Computed values

## cubic ScNbFe2 (Fm-3m, No. 225)
r2SCAN + spin-orbit coupling results
μ_orb of Fe (spins ∥ c): 0.038 Bohr magnetons
iron orbital moment m_orb for S ∥ a: 0.037 Bohr magnetons

## tetragonal TiNi4As2 (P42/mnm, No. 136)
r2SCAN + spin-orbit coupling results
μ_orb of Ni (spins ∥ c): 0.004 Bohr magnetons
titanium orbital moment m_orb for S ∥ a: -0.002 Bohr magnetons
nickel orbital moment m_orb for S ∥ a: 0.006 Bohr magnetons

## Hf2ZrCo2Si3 (Cmcm)
r2SCAN + spin-orbit coupling results
cobalt orbital moment m_orb for S ∥ a: 0.050 Bohr magnetons
μ_orb of Zr (spins ∥ c): -0.002 Bohr magnetons
μ_orb of Co (spins ∥ c): 0.045 Bohr magnetons

## SrNi2Pt3 (P6/mmm)
r2SCAN + spin-orbit coupling results
μ_orb of Ni (spins ∥ c): 0.021 Bohr magnetons

## trigonal ZnPtIrO6 (P-31c, No. 163)
r2SCAN + spin-orbit coupling results
Pt orbital magnetic moment (spin quantization axis along [120]): 0.050 Bohr magnetons

## orthorhombic FrFe2Te3 (Cmcm, No. 63)
r2SCAN + spin-orbit coupling results
iron orbital moment m_orb for S ∥ a: 0.106 Bohr magnetons
μ_orb of Fe (spins ∥ c): 0.108 Bohr magnetons

## rhombohedral Ni3VSeS3 (R3m, No. 160)
r2SCAN + spin-orbit coupling results
μ_orb of Ni (spins ∥ c): 0.054 Bohr magnetons
nickel orbital moment m_orb for S ∥ a: 0.051 Bohr magnetons

## monoclinic BiFeCr2O8 (C2/m, No. 12)
r2SCAN + spin-orbit coupling results
Cr orbital moment for magnetization along the b axis: -0.039 Bohr magnetons

## tetragonal Co2Ni9Ga (P4/mmm, No. 123)
r2SCAN + spin-orbit coupling results
μ_orb of Co (spins ∥ c): 0.081 Bohr magnetons
cobalt orbital moment m_orb for S ∥ a: 0.084 Bohr magnetons

## tetragonal Fe2NiPt3 (P4/mmm, No. 123)
r2SCAN + spin-orbit coupling results
μ_orb of Ni (spins ∥ c): 0.080 Bohr magnetons

## tetragonal Sc2FeAuC (P4/mmm, No. 123)
r2SCAN + spin-orbit coupling results
μ_orb of Fe (spins ∥ c): 0.037 Bohr magnetons

## tetragonal RbMnBi (P4/nmm, No. 129)
r2SCAN + spin-orbit coupling results
μ_orb of Mn (spins ∥ c): 0.070 Bohr magnetons

## cubic VCoIrAl (F-43m, No. 216)
r2SCAN + spin-orbit coupling results
cobalt orbital moment m_orb for S ∥ a: 0.015 Bohr magnetons
iridium orbital moment m_orb for S ∥ a: -0.009 Bohr magnetons

## Fe3Ge (Fm-3m)
r2SCAN + spin-orbit coupling results
germanium orbital moment m_orb for S ∥ a: 0.002 Bohr magnetons

## orthorhombic V2CoPt3 (Cmmm, No. 65)
r2SCAN + spin-orbit coupling results
V orbital moment for magnetization along the b axis: 0.007 Bohr magnetons
vanadium orbital moment m_orb for S ∥ a: 0.030 Bohr magnetons
cobalt orbital moment m_orb for S ∥ a: 0.083 Bohr magnetons

## tetragonal YCr4Fe8 (I4/mmm, No. 139)
r2SCAN + spin-orbit coupling results
μ_orb of Cr (spins ∥ c): -0.010 Bohr magnetons
yttrium orbital moment m_orb for S ∥ a: -0.003 Bohr magnetons
chromium orbital moment m_orb for S ∥ a: -0.007 Bohr magnetons